Compound; Space group; Theory; Remark; Piezoelectric stress coefficient (e14) [C/m²]; Piezoelectric stress coefficient (e16) [C/m²]; Piezoelectric stress coefficient (e21) [C/m²]; Piezoelectric stress coefficient (e22) [C/m²]; Piezoelectric stress coefficient (e23) [C/m²]; Piezoelectric stress coefficient (e25) [C/m²]
SeS₂ (selenium disulfide); C2, monoclinic; r2SCAN+rVV10 and r2SCAN; signs depend on the cell's orientation; 0.01; -0.16; -0.16; 0.52; 0.07; 0.03